First-principles data

Q: What does DFT (r2SCAN) give for CeIrSi3 (space group I4mm, #107)?
A: The electronic density of states N(EF) with SO coupling is 0.34 per eV per atom.

Q: What does DFT (r2SCAN) give for Ca2Ir2Ga (space group Immm)?
A: The electronic density of states N(EF) with SO coupling is 0.48 per eV per atom.

Q: What does DFT (r2SCAN) give for Cd4Se2STe (space group P1) (P1 order with 60% unlike pairs)?
A: The volume is 29.5 Å^3/atom.

Q: What does r2SCAN+rVV10 with HSE06 band edges give for Pb_Tl in TlLuTe2 (space group R-3m, #166) (in the growth regime where the defect forms most readily) (remark: further charges may be stable)?
A: The formation energy (EF = Eg/2) is 0.91 eV.

Task: estimate the HSE06 + spin-orbit coupling result for mobile holes (h⁺) in Cs3PdH5 (space group P4/mbm, #127).
Answer: Seebeck coefficient S at T = 600 K and doping concentration 1e+18 cm⁻³ 547 μV/K, Seebeck coefficient S at T = 600 K and doping concentration 1e+19 cm⁻³ 351 μV/K, Seebeck coefficient S at T = 600 K and doping concentration 1e+20 cm⁻³ 167 μV/K and Seebeck coefficient S at T = 600 K and doping concentration 1e+21 cm⁻³ 59 μV/K

Q: What does DFT (r2SCAN) give for Al8Ge (space group I4/mmm, #139)?
A: The lightness (L*) is 96, the CIELAB a* (+ red, − green) is 0.00, the colour coordinate b* is -1 and the metric chroma C*ab is 1.

Task: estimate the DFT (r2SCAN) result for Li6WAs4 (space group P63mc, #186).
Answer: formation energy per atom -0.64 eV/atom

Q: What does r2SCAN + spin-orbit coupling give for electrons in SnO2 (space group Pbcn)?
A: The Seebeck coefficient S at T = 900 K and doping concentration 1e+18 cm⁻³ is -443 μV/K, the Seebeck coefficient S at T = 900 K and doping concentration 1e+19 cm⁻³ is -250 μV/K and the Seebeck coefficient S at T = 900 K and doping concentration 1e+20 cm⁻³ is -92 μV/K.

Q: What does DFT (r2SCAN) give for a (111)-oriented BaZn13 surface (space group Fm-3c, #226) (outermost layer Ba, subsurface 3 Zn and, on the other side, outermost layer 3 Zn, subsurface 3 Zn and Zn)?
A: The averaged surface energy E_surf is 1.12 J m-2 and the half the trace of the mean surface stress tensor (tensile positive) is 0.7 N/m.

Q: What does DFT (r2SCAN) give for a (111)-oriented Ba2MgReO6 surface (space group Fm-3m, #225) (outermost layer half a layer of Mg, subsurface BaO3)?
A: The shift of the outer Mg atoms toward the vacuum, relative to the slab midplane is -0.48 angstrom.

Q: What does DFT (r2SCAN) give for BaAuSn (space group Imm2, #44)?
A: The resistivity–mean free path product along the worst axis is 69.8 ×10⁻¹⁶ Ω m².

Q: What does PET-OMAD-S (machine-learned potential) give for Y2Cu4AlGa3 (space group Amm2, #38)?
A: The volume is 16.7 Å^3/atom.

Q: What does DFT (r2SCAN) give for LaY2Mg3Ir3 (space group Amm2, #38)?
A: The mean atoms-in-molecules (AIM) basin volume for La is 21.9 Å^3, the mean atoms-in-molecules (AIM) basin volume for Y is 16.1 Å^3, the mean atoms-in-molecules (AIM) basin volume for Mg is 6.8 Å^3 and the mean atoms-in-molecules (AIM) basin volume for Ir is 38.5 Å^3.

Task: estimate the DFT (r2SCAN) result for Ta4Ru2N (space group Fd-3m, #227).
Answer: ε1 at 633 nm 0.83 and imaginary part of the dielectric function at 633 nm 24

Q: What does DFT (r2SCAN) give for AuGaO2 (space group R-3m, #166) (temperature: 300, grain: 50)?
A: The r2SCAN Boltzmann-transport lattice thermal conductivity κl along the best-conducting direction at 300 K is 28.00 W/(m K), the isotropic average of the lattice thermal conductivity tensor at 300 K without isotopic disorder (phonon Boltzmann equation, r2SCAN meta-GGA) is 22.89 W/(m K), the four-phonon scattering fraction for heat-carrying modes at 300 K from the Boltzmann transport equation with r2SCAN is 13.2 %, the Λ50 at 300 K (phonon BTE, r2SCAN) is 64.1 nm, the phononic thermal conductivity κph parallel to the crystallographic a axis at 300 K from the BTE at the r2SCAN level is 20.15 W/(m K) and the b-axis κl at T = 300 K obtained by solving the BTE with the r²SCAN functional is 20.15 W/(m K).

Q: What does HSE12s give for Ta7MoSi4 (space group C2) (middle pair) (remark: doubtful: it includes the strain energy of another functional's geometry)?
A: The pair association energy (negative favors association) is -0.088 eV.